[DFT (r2SCAN)] Bi2 Ge1 Zr6 [P-62c]: E_rel (reference: P-62m ordering, 50% unlike pairs) = 123.2 meV/atom